DFT results

Formula	Symmetry	Method	Discrepancy in energy of formation between the random-phase approximation and the exchange-correlation functional [eV per atom]
TiV2	P-3m1	derived from r2SCAN and from the RPA on formation and cohesion (on r2SCAN's orbitals)	0.145